{"formula": "Al3CoGd3Ge2", "sg": "No. 189", "xc": "DFT-r2SCAN", "magnetic moment [μB/atom]": 0.00}
{"formula": "Rh15PdCd7LiO32", "sg": "No. 160", "xc": "DFT-r2SCAN", "magnetic moment [μB/atom]": 0.00}
{"formula": "AlPtMg", "sg": "No. 129", "xc": "DFT-r2SCAN", "magnetic moment [μB/atom]": 0.00}
{"formula": "PbMgLa", "sg": "No. 189", "xc": "DFT-PBE", "magnetic moment [μB/atom]": 0.00}